| formula | symmetry | theory | result |
|---|---|---|---|
| Ca3IrGe3 | Cmcm | r²SCAN | mean ε2 over 800–2500 nm (interband only, no Drude term) 13 |
| SrPd2Sn2 | P21/m | r²SCAN | average atomic basin volume of strontium from Bader analysis 19.6 Å^3; average atomic basin volume of palladium from Bader analysis 24.1 Å^3; average atomic basin volume of tin from Bader analysis 24.3 Å^3 |